Compound, Space group, Case, Method, Remark, Surface energy [J m-2]
Zr2CuLaN4, Cmcm, "(130)-oriented surface, terminated by half a layer of Cu, with LaN beneath", DFT-r2SCAN, -, 1.15
Ba3Fe2WO9, P63mc, (10-12) surface, r²SCAN+U, -, 1.05
Mg2CdS3, C2/m, (10-1) surface, DFT-r2SCAN, -, 0.45
GaCuGeTe4, I-4, (211)-oriented surface, DFT-r2SCAN, may be polar, 0.41
WBiY2O8, Cmmm, "(010)-oriented surface, terminated by 2 O, with Y2BiWO4 beneath", DFT-r2SCAN, -, 0.66
NaAu4F5, I4/m, (211) surface, r²SCAN+rVV10, perhaps lowered by a distortion, 0.29
SnNiHf4, P4/mcc, "(101)-oriented surface, 8.4-Å-thick slab", DFT-PBEsol, -, 1.75
BiSb3Te6, R-3m, "(0001) surface, ending in 4 Te over BiSb3", r²SCAN+rVV10, -, 0.16
HgMgSi, F-43m, (211)-oriented surface, DFT-r2SCAN, -, 0.66
defect chalcopyrite zinc aluminum telluride, -, "(100)-oriented surface, terminated by 2 Te, with ZnAl2 beneath", r²SCAN+rVV10, -, 0.57
AlZn2SrSi, I4mm, "(100)-oriented surface, 6.4-Å-thick slab", HSE12s, doubtful: it includes the strain energy of another functional's geometry, 0.98
L10 PtNi, -, (101)-oriented surface, DFT-r2SCAN, -, 1.77
Mg3Se2S, P63/mmc, (11-21)-oriented surface, DFT-r2SCAN, -, 0.71
MoWTe2S2, Pmc21, (001)-oriented surface, r²SCAN+rVV10, may be polar, 0.28
CdBeS2, Pna21, (210) surface, DFT-r2SCAN, -, 0.50
SrAl2O4, P21/c, (10-1) surface, DFT-r2SCAN, perhaps lowered by a distortion, 1.45